Computed values

With PBE0, we obtain for cubic double perovskite Sr2AlTaO6 a net magnetic moment per f.u. of 0.00 μ_B. Calculations on HfTe4 (P4/mcc) with r2SCAN+rVV10 yield a net magnetic moment per f.u. of 0.00 μ_B. Calculations on NaSrZn2GaSi (Fmmm) with r2SCAN+rVV10 yield a net magnetic moment per f.u. of 0.00 μ_B. With HSE06, we obtain for Zn2PSe2S (C2/m) a net magnetic moment per f.u. of 0.00 μ_B. Calculations on TlAgSe (P21/m) with r²SCAN yield a net magnetic moment per f.u. of 0.00 μ_B. Calculations on Cu2BiMn3O8 (P31c) with PBE+U (remark: another spin order may be lower) yield a net magnetic moment per f.u. of 10.00 μ_B. With SCAN, we obtain for Fe8B3C (P422) (remark: another spin order may be lower) a net magnetic moment per f.u. of 18.2 μ_B. Calculations on Sn3(P2O7)2 (P21/c) with HSE06 yield a net magnetic moment per f.u. of 0.00 μ_B.